According to HSE12, the (101) surface of ScTiAg4 (P4/mmm) (12.8 Å film) (remark: doubtful: it includes the strain energy of another functional's geometry) has a surface formation energy of 1.42 J m⁻².
At the DFT-r2SCAN level, the (0 1 0) face of Cu2GeS3 (Imm2) (film 11.0 angstroms in thickness) shows a surface formation energy of 0.38 J m⁻².
At the DFT-r2SCAN level, the (0 1 0) face of YPdGa2 (Cmcm) (Pd-terminated, with 2 Ga beneath) shows a surface formation energy of 1.24 J m⁻².
At the DFT-r2SCAN level, the (1 1 0) face of In4GeS4 (Pa-3) (terminated by half a plane of In2Ge2S2, with In beneath) shows a surface formation energy of 0.66 J m⁻².